DFT results

r²SCAN predicts that Mg₃N₂ (Ia-3) has a heat capacity at constant volume (50 K) of 4.0 J/(mol K), a heat capacity at constant volume (100 K) of 24.0 J/(mol K), a heat capacity at constant volume (200 K) of 68.0 J/(mol K), a heat capacity at constant volume (298 K) of 92.0 J/(mol K), a heat capacity at constant volume (600 K) of 115.0 J/(mol K) and a heat capacity at constant volume (1000 K) of 121.0 J/(mol K). In the lab, it shows a heat capacity of 25 cal/(mol K) (298.15 K).